DFT results

Task: estimate the r²SCAN result for HfZr2Ni4Bi4 (I-42m).
Answer: number of 6s electrons per bismuth atom in filled states 1.7, VBM-referenced center of mass of the occupied Bi 6s partial DOS -11.25 eV, number of 6p electrons per bismuth atom in filled states 3.7 and VBM-referenced center of mass of the occupied Bi 6p partial DOS -3.00 eV

Task: estimate the r2SCAN+rVV10 result for Rb2LaPuSe4 (P2/m).
Answer: number of 5f electrons per plutonium atom in filled states 5.3, VBM-referenced center of mass of the occupied Pu 5f partial DOS -0.65 eV, number of 4p electrons per selenium atom in filled states 4.8 and VBM-referenced center of mass of the occupied Se 4p partial DOS -2.20 eV

Q: What does r2SCAN+U+rVV10 give for CsMnBr<sub>2</sub>Cl (P4/mmm)?
A: The number of 5p electrons per cesium atom in filled states is 6.0, the VBM-referenced center of mass of the occupied Cs 5p partial DOS is -6.33 eV, the number of 3d electrons per manganese atom in filled states is 5.2, the VBM-referenced center of mass of the occupied Mn 3d partial DOS is -2.82 eV, the number of 4p electrons per bromine atom in filled states is 5.7 and the VBM-referenced center of mass of the occupied Br 4p partial DOS is -1.29 eV.

Task: estimate the r²SCAN result for La<sub>2</sub>Pt<sub>4</sub>InGa<sub>3</sub> (P-4m2).
Answer: number of 4p electrons per gallium atom in filled states 2.1 and Ga 4p-band center vs. E<sub>F</sub> (occupied states) -3.25 eV

Task: estimate the r²SCAN result for Ag<sub>4</sub>O<sub>2</sub>N<sub>2</sub>S (Pna2<sub>1</sub>).
Answer: number of 4d electrons per silver atom in filled states 9.8, VBM-referenced center of mass of the occupied Ag 4d partial DOS -3.67 eV, number of 2p electrons per oxygen atom in filled states 4.9, VBM-referenced center of mass of the occupied O 2p partial DOS -4.85 eV, number of 2p electrons per nitrogen atom in filled states 4.3 and VBM-referenced center of mass of the occupied N 2p partial DOS -4.49 eV

Q: What does r2SCAN+rVV10 give for C<sub>9</sub>H<sub>12</sub>N<sub>2</sub>O<sub>6</sub> (P1)?
A: The number of 2p electrons per carbon atom in filled states is 2.4, the VBM-referenced center of mass of the occupied C 2p partial DOS is -5.71 eV, the number of 1s electrons per hydrogen atom in filled states is 0.6, the VBM-referenced center of mass of the occupied H 1s partial DOS is -6.13 eV, the number of 2p electrons per oxygen atom in filled states is 4.7 and the VBM-referenced center of mass of the occupied O 2p partial DOS is -3.79 eV.

Task: estimate the r²SCAN result for Au14InAl (Amm2).
Answer: number of 3p electrons per aluminum atom in filled states 2.4 and Al 3p-band center vs. E<sub>F</sub> (occupied states) -4.64 eV

Q: What does r2SCAN+rVV10 give for La<sub>2</sub>PtP (R-3m)?
A: The number of 3p electrons per phosphorus atom in filled states is 3.7 and the P 3p-band center vs. E<sub>F</sub> (occupied states) is -2.33 eV.